Computed values

At the derived from AMSET without the carriers' screening of phonons (r2SCAN's bands fitted to HSE06's, with spin-orbit coupling), and from the phonons' Boltzmann equation (r2SCAN+rVV10) level, trigonal InSiS3 [#162] shows a ZT_max (n-type, T = 900 K, κph scaled from 300 K) of 0.1896.